With r2SCAN, we obtain for Au2NbTa (Cmm2, No. 35) a density of states within about 0.2 eV of the Fermi level of 0.711 states/eV per atom and a mean Fermi velocity of 5.015 10⁵ m/s.

Calculations on MgIr2Si2 (Pmmn) with r2SCAN yield a density of states within about 0.2 eV of the Fermi level of 0.278 states/eV per atom.

With r2SCAN, we obtain for ZnCu4Hf (F-43m, No. 216) a density of states within about 0.2 eV of the Fermi level of 0.172 states/eV per atom.

With PBEsol, we obtain for Sr2AgAu4Sb3 (P-4m2) a density of states within about 0.2 eV of the Fermi level of 0.321 states/eV per atom.

Calculations on ZnPd2Y (Fm-3m, No. 225) with LDA yield a density of states within about 0.2 eV of the Fermi level of 0.538 states/eV per atom and a mean Fermi velocity of 6.791 10⁵ m/s.

With r2SCAN+D3(BJ), we obtain for TaHfSe4 (P-3m1, No. 164) (+0.5% isotropic strain within the (0001) plane) a density of states within about 0.2 eV of the Fermi level of 0.394 states/eV per atom, an energy relative to the unstrained cell of 0.483 meV/atom and a mean in-plane stress, positive in tension of 0.771 GPa.

Calculations on Al3TaTi2 (Cmmm, No. 65) (ε = -3.6% along [100], all other strain components zero) with AM05 yield a density of states within about 0.2 eV of the Fermi level of 0.680 states/eV per atom.

With r2SCAN, we obtain for InAuPd (I4mm, No. 107) (ε = -2.25% along [001], all other strain components zero) a density of states within about 0.2 eV of the Fermi level of 0.330 states/eV per atom, a mean Fermi velocity of 11.22 10⁵ m/s, an energy relative to the unstrained cell of 5.720 meV/atom and a uniaxial stress, positive in tension of -4.696 GPa.

Calculations on TaCu2In (Fm-3m) (+1% biaxial strain in the (110) plane) with r2SCAN yield a density of states within about 0.2 eV of the Fermi level of 0.438 states/eV per atom, a mean Fermi velocity of 3.984 10⁵ m/s, an energy relative to the unstrained cell of 2.101 meV/atom and a mean in-plane stress, positive in tension of 2.256 GPa.

With MS-B86bl, we obtain for La4Mg3Ge (P4/mmm, No. 123) (+0.5% isotropic strain within the (110) plane) a density of states within about 0.2 eV of the Fermi level of 0.950 states/eV per atom.

Calculations on GaCo3Sc2 (R-3m, No. 166) (at a pressure of 5 GPa) with r2SCAN yield a density of states within about 0.2 eV of the Fermi level of 1.088 states/eV per atom.

With BEEF-vdW, we obtain for Fe4InGaN2 (P-6m2) a density of states within about 0.2 eV of the Fermi level of 0.500 states/eV per atom, a spin polarisation near the Fermi level of -17.81 % and a largest spin moment on one atom of 1.048 μB.

Calculations on MgP3 (R-3m, No. 166) with optB88-vdW yield a density of states within about 0.2 eV of the Fermi level of 0.314 states/eV per atom.

Calculations on InPdZrMg (F-43m, No. 216) with PBEsol yield a density of states within about 0.2 eV of the Fermi level of 0.439 states/eV per atom, a mean Fermi velocity of 5.224 10⁵ m/s, a shear modulus (Hill average) of 27.96 GPa, a Young's modulus (Hill average) of 77.09 GPa, an elastic constant C11 of 118.7 GPa and an elastic constant C12 of 99.41 GPa.

With optB88-vdW, we obtain for AgAu5Ga2Bi2 (P3m1) a density of states within about 0.2 eV of the Fermi level of 0.382 states/eV per atom.

With MGGAC, we obtain for Lu3S4 (C2/m, No. 12) a density of states within about 0.2 eV of the Fermi level of 0.231 states/eV per atom.

With r2SCAN+D3(BJ)-ATM, we obtain for VGe2 (I4/mmm, No. 139) (shear strain of +3.6% between the [001] and [110] directions) a density of states within about 0.2 eV of the Fermi level of 0.404 states/eV per atom, a mean Fermi velocity of 5.167 10⁵ m/s, an energy relative to the unstrained cell of 9.239 meV/atom and a shear stress of 5.717 GPa.

Calculations on ZrCu (Cm, No. 8) with r2SCAN yield a density of states within about 0.2 eV of the Fermi level of 0.888 states/eV per atom.

Calculations on NiFeSi2 (P4/mmm, No. 123) with PBEsol yield a density of states within about 0.2 eV of the Fermi level of 0.595 states/eV per atom, a mean Fermi velocity of 3.539 10⁵ m/s, a spin polarisation near the Fermi level of -7.15 %, a shear modulus (Hill average) of 45.39 GPa, a Young's modulus (Hill average) of 127.0 GPa and an elastic constant C11 of 291.6 GPa.

Calculations on NaIr3B (P6/mmm) with r2SCAN+SOC yield a density of states within about 0.2 eV of the Fermi level of 0.805 states/eV per atom.

With HSE12s, we obtain for GaSc3O (P63/mmc, No. 194) a density of states within about 0.2 eV of the Fermi level of 0.864 states/eV per atom.

Calculations on IrLa2Ba (R-3m, No. 166) with PBEsol yield a density of states within about 0.2 eV of the Fermi level of 0.918 states/eV per atom, a mean Fermi velocity of 3.130 10⁵ m/s, a shear modulus (Hill average) of 10.04 GPa, a Young's modulus (Hill average) of 26.10 GPa, an elastic constant C11 of 51.08 GPa and an elastic constant C12 of 15.21 GPa.

Calculations on Ga5N3P2 (R-3m, No. 166) with HSE06 yield a density of states within about 0.2 eV of the Fermi level of 0.198 states/eV per atom.

With WC, we obtain for NbMo3 (Cmcm, No. 63) a density of states within about 0.2 eV of the Fermi level of 0.478 states/eV per atom.